HgZn4Te5 (I-4m2)
functional: SevenNet-l3i5 (machine-learned potential)
unit cell volume: 618.7 Å³
number of atoms in the cell: 20

Ag2CuAsS4 (I-4, No. 82)
functional: PBEsol
volume of the unit cell (16 atoms): 325.2 Å³

Cd2SeS (C2/m, No. 12)
functional: PBEsol
unit cell volume: 336.6 Å³
number of atoms in the cell: 16

tetradymite-type Sb2Te2Se (R-3m)
functional: r2SCAN0
unit-cell volume (hexagonal axes, 15 atoms): 478.9 Å³

TeO2 (C2, No. 5)
functional: PET-OMAD-S (machine-learned potential)
cell volume V (12 atoms): 178.9 Å³

Hf2Ga (I4/mcm, No. 140)
functional: r2SCAN
conventional cell volume (12 atoms): 235.0 Å³

CsCl-type TiRh
functional: PET-OMat-S (machine-learned potential)
unit cell volume (2 atoms): 29.99 Å³

sulvanite-type Cu3VTe4 (P-43m)
functional: r2SCAN
unit cell volume: 205.9 Å³
number of formula units Z: 1
volume per atom: 25.74 Å³

RbRa4O5 (C2/m, No. 12)
functional: r2SCAN
volume of the conventional unit cell: 464.2 Å³
number of atoms in the cell: 20

NiCuAu4 (C2/m, No. 12)
functional: r2SCAN
cell volume V (Z = 2): 187.6 Å³

Ba2Zn (I4/mmm, No. 139)
functional: r2SCAN
unit cell volume (Z = 2): 262.3 Å³

HgZnTe2 (R3m, No. 160)
functional: PET-OMAD-S (machine-learned potential)
volume of the conventional unit cell (hexagonal axes): 750.0 Å³
number of formula units Z: 6

Bi4AsO4I (C2/m, No. 12)
functional: SevenNet-l3i5 (machine-learned potential)
cell volume V (Z = 2): 420.9 Å³

UO2Cl2 (I4/mmm, No. 139)
functional: r2SCAN
cell volume (10 atoms): 255.7 Å³

KBaHgBi (Pbcm)
functional: r2SCAN
conventional cell volume (16 atoms): 608.5 Å³

Cu3Al (I4/mmm, No. 139)
functional: r2SCAN
volume of the conventional unit cell: 96.40 Å³
number of formula units Z: 2

B2NP (Pmm2, No. 25)
functional: vdW-DF-C09
unit cell volume (Z = 2): 93.46 Å³

CdSiN2 (P3m1, No. 156)
functional: PBEsol
cell volume V (4 atoms): 48.31 Å³

FeSi-type RuSi
functional: PET-OMat-S (machine-learned potential)
cell volume (Z = 4): 106.1 Å³

TaCoCu4 (F-43m)
functional: SevenNet-l3i5 (machine-learned potential)
cell volume (Z = 4): 300.4 Å³
volume per atom: 12.52 Å³

GaN
functional: LDA
unit-cell volume (4 atoms): 44.69 Å³

Pt2Nb4N3 (P-3m1, No. 164)
functional: r2SCAN
volume of the unit cell: 113.5 Å³
number of formula units Z: 1

K2Fe5O8 (P-3, No. 147)
functional: r2SCAN+U
unit cell volume (Z = 1): 244.0 Å³

GeTeO5 (C2/c, No. 15)
functional: r2SCAN
unit-cell volume: 366.8 Å³
number of formula units Z: 4
volume per atom: 13.10 Å³

GaScIn2N4 (Cm)
functional: r2SCAN
volume of the unit cell (16 atoms): 185.7 Å³
volume per atom: 11.60 Å³

Hf6InGaN (F-43m)
functional: rMS-RPBEl
volume of the conventional unit cell: 677.4 Å³
number of atoms in the cell: 36

Nowotny–Juza LiZnN
functional: rVV10
unit cell volume: 121.2 Å³
number of formula units Z: 4

VAlGe (Fdd2, No. 43)
functional: r2SCAN
volume of the unit cell: 348.5 Å³
number of atoms in the cell: 24

TiRh2 (Cmmm, No. 65)
functional: BEEF-vdW
cell volume V (12 atoms): 176.0 Å³
volume per atom: 14.67 Å³

ZnCoP2O7 (P-1, No. 2)
functional: r2SCAN+U
cell volume V: 238.0 Å³
number of formula units Z: 2

Ta4C3P (R-3m, No. 166)
functional: HSE06
cell volume (hexagonal axes, Z = 3): 293.4 Å³

KTaO3 (P4mm, No. 99)
functional: MACE-MPA-0 (machine-learned potential)
unit cell volume (5 atoms): 65.55 Å³
volume per atom: 13.11 Å³